First-principles data

compound	case	functional	result
stannite-type Cu₂ZnSiTe₄	+3% [110] uniaxial strain	r²SCAN	E_strain 5.292 meV/atom; σ (uniaxial, tension positive) 2.087 GPa
marcasite-type OsSb₂	189Os Mössbauer resonance	r²SCAN	Os IS (vs. 189Ir source) 1.05 mm/s